DFT results

orthorhombic Ba₃PuTe₄ [Cmmm, orthorhombic]; r²SCAN+rVV10; sizes of spin moments (with spin-orbit coupling, Pu): 5.25 μB; net spin moment (with spin-orbit coupling): 5.64 μB per formula unit